Calculated properties

At the r2SCAN+rVV10 level, F-43m InAs(110) on F-43m InP(110) shows a work of interfacial separation of 1.54 J/m^2, a smallest cross-interface atomic separation of 2.54 Å and an interface dipole potential of -0.119 eV.

According to r2SCAN+rVV10, a film of Cu(111) on Al2O3(0001) (corundum structure) (remark: this method failed a lab check: a work of adhesion's change between two substrates) has a work of separation (WoS) of 1.12 J/m^2, a work of adhesion (capped at twice the metal surface energy) of 1.12 J/m^2 and a Young–Dupré contact angle of 113 degrees. Experimentally, Cu on Al2O3 has a work of adhesion of 0.49 J/m² (liquid metal, sessile drop).

At the r2SCAN+rVV10 level, a film of Nb(110) on Sn-terminated Ti2SnC(0001) (211 MAX structure) shows a work of separation (WoS) of 3.65 J/m^2, a work of adhesion (capped at twice the metal surface energy) of 3.65 J/m^2, a Young–Dupré contact angle of 62 degrees and an equilibrium interfacial distance d_0 of 2.38 Å.

According to r2SCAN+rVV10, a film of Pd(111) on LaAlO3(10−10) (rhombohedral perovskite structure) (remark: this method failed a lab check: a work of adhesion's change between two substrates) has a work of separation (WoS) of 1.14 J/m^2, a work of adhesion (capped at twice the metal surface energy) of 1.14 J/m^2 and a Young–Dupré contact angle of 113 degrees.

According to r2SCAN+rVV10, a film of Cr(110) on ZnGa2O4(001) (spinel structure) (remark: this method failed a lab check: a work of adhesion's change between two substrates) has a work of separation (WoS) of 1.87 J/m^2, a work of adhesion (capped at twice the metal surface energy) of 1.87 J/m^2 and a Young–Dupré contact angle of 114 degrees.

At the r2SCAN+rVV10 level, the cubic Al(110)/tetragonal Cr5B3(101) interface shows a work of interfacial separation of 3.83 J/m^2, a smallest cross-interface atomic separation of 2.16 Å and a work function of Al minus that of Cr5B3 of -0.712 eV.

According to r2SCAN+rVV10, I41/amd Mo2N(001) on P4/nmm LaOF(001) (remark: this method failed a lab check: work of separation) has a work of interfacial separation of 1.19 J/m^2.

At the r2SCAN+rVV10 level, F-43m GaP(110) on P-4m2 AlInP2(100) [zincblende (110)] shows a work of separation (WoS) of 2.10 J/m^2, a min. cross-interface atomic distance of 2.37 Å and an interface dipole energy of 0.05 eV.

According to r2SCAN+rVV10, Pb(001) on SnO(001) (litharge structure) (remark: this method failed a lab check: a work of adhesion's change between two substrates) has a work of separation (WoS) of 0.28 J/m^2, a work of adhesion (capped at twice the metal surface energy) of 0.28 J/m^2 and a Young–Dupré contact angle of 114 degrees.

According to r2SCAN+rVV10, the tetragonal TiGa3(101)/orthorhombic TaNi3(100) interface has a work of interfacial separation of 3.77 J/m^2, a smallest cross-interface atomic separation of 2.26 Å and a work function of TiGa3 minus that of TaNi3 of -0.484 eV.

According to r2SCAN+rVV10, Fm-3m Rh(111) on P6/mmm YSi2(11-20) has a work of interfacial separation of 4.06 J/m^2, a smallest cross-interface atomic separation of 2.30 Å and a work function of Rh minus that of YSi2 of 1.42 eV.

At the r2SCAN+rVV10 level, the cubic NiAl(110)/rhombohedral MgAl2Se4(0001) interface (remark: this method failed a lab check: work of separation) shows a work of interfacial separation of 0.27 J/m^2.

According to r2SCAN+rVV10, Im-3m W(100) on P-3m1 PtSe2(0001) has a work of interfacial separation of 2.69 J/m^2, a smallest cross-interface atomic separation of 2.55 Å and a work function of W minus that of PtSe2 of -0.53 eV.

At the r2SCAN+rVV10 level, the orthorhombic RuAl2(101)/tetragonal ZrO2(001) interface shows a work of interfacial separation of 1.43 J/m^2, a smallest cross-interface atomic separation of 1.81 Å and an interface dipole potential of 0.36 eV.

At the r2SCAN+rVV10 level, the orthorhombic AlGaN2(100) [wurtzite (11-20)]/orthorhombic SrH2(100) interface shows a work of interfacial separation of 2.19 J/m^2, a smallest cross-interface atomic separation of 1.71 Å and an interface dipole potential of 1.61 eV.

At the r2SCAN+rVV10 level, the trigonal Ta2C(0001)/W(110) (Im-3m) interface shows a work of interfacial separation of 5.92 J/m^2, a smallest cross-interface atomic separation of 2.64 Å and a work function of Ta2C minus that of W of 0.0706 eV.

According to r2SCAN+rVV10, the orthorhombic CaB2O4(001)/cubic NdPdBi(110) interface has a work of interfacial separation of 0.65 J/m^2, a smallest cross-interface atomic separation of 2.41 Å and an interface dipole potential of -0.72 eV.

At the r2SCAN+rVV10 level, the cubic YIr2(111)/orthorhombic FeB(001) interface shows a work of interfacial separation of 3.87 J/m^2, a smallest cross-interface atomic separation of 2.08 Å and a work function of YIr2 minus that of FeB of -1.16 eV.

At the r2SCAN+rVV10 level, the cubic Au(111)/tetragonal GdVO4(110) interface (remark: this method failed a lab check: work of separation) shows a work of interfacial separation of 0.531 J/m^2.

According to r2SCAN+rVV10, the cubic K(110)/rhombohedral GaGeTe(0001) interface (remark: this method failed a lab check: work of separation) has a work of interfacial separation of 0.44 J/m^2.

At the r2SCAN+rVV10 level, the cubic Cu(110)/hexagonal MnAs(10-11) interface, coincidence cell 3 shows a work of interfacial separation of 2.23 J/m^2, a smallest cross-interface atomic separation of 2.36 Å and a work function of Cu minus that of MnAs of 0.816 eV.

According to r2SCAN+rVV10, Fm-3m Pt(111) on P6/mmm Li3N(11-20), fit 3 (remark: this method failed a lab check: work of separation) has a work of interfacial separation of 2.59 J/m^2.

At the r2SCAN+rVV10 level, R-3m CuInO2(01-12) on Fm-3m ScN(100) shows a work of interfacial separation of 2.00 J/m^2, a smallest cross-interface atomic separation of 2.12 Å and an interface dipole potential of 0.75 eV.

According to r2SCAN+rVV10, the tetragonal SrO2(001)/tetragonal BaHCl(001) interface has a work of interfacial separation of 0.31 J/m^2, a smallest cross-interface atomic separation of 2.78 Å and an interface dipole potential of -0.40 eV.

According to r2SCAN+rVV10, the orthorhombic Hf3AlN(001)/trigonal GaPO4(10-10) interface (remark: this method failed a lab check: work of separation) has a work of interfacial separation of 1.95 J/m^2.

According to r2SCAN+rVV10, the trigonal BaSb2O6(10-11)/cubic CaF2(110) interface has a work of interfacial separation of 0.982 J/m^2, a smallest cross-interface atomic separation of 2.09 Å and an interface dipole potential of 1.42 eV.

At the r2SCAN+rVV10 level, the orthorhombic Pd3Te2(010)/cubic YNi2(100) interface shows a work of interfacial separation of 2.94 J/m^2, a smallest cross-interface atomic separation of 2.43 Å and a work function of Pd3Te2 minus that of YNi2 of 1.85 eV.

At the r2SCAN+rVV10 level, Pa-3 CuS2(100) on Fdd2 Ag2O3(010) (remark: this method failed a lab check: work of separation) shows a work of interfacial separation of 2.18 J/m^2.

According to r2SCAN+rVV10, the trigonal MgI2(01-11)/trigonal MgAl2C2(10-11) interface has a work of interfacial separation of 0.457 J/m^2, a smallest cross-interface atomic separation of 2.16 Å and an interface dipole potential of 0.0460 eV.

At the r2SCAN+rVV10 level, the orthorhombic BaTiO3(100)/orthorhombic BaZnOS(010) interface shows a work of interfacial separation of 0.65 J/m^2 and a smallest cross-interface atomic separation of 2.57 Å.

According to r2SCAN+rVV10, a film of Bi(0001) on Al-terminated Ti2AlN(0001) (211 MAX structure) has a work of separation (WoS) of 0.80 J/m^2, a work of adhesion (capped at twice the metal surface energy) of 0.62 J/m^2, a Young–Dupré contact angle of 0 degrees and an equilibrium interfacial distance d_0 of 2.61 Å.

At the r2SCAN+rVV10 level, the tetragonal AgAlTe2(101)/tetragonal Bi2O2Te(101) interface shows a work of interfacial separation of 0.63 J/m^2, a smallest cross-interface atomic separation of 1.73 Å and an interface dipole potential of 1.58 eV.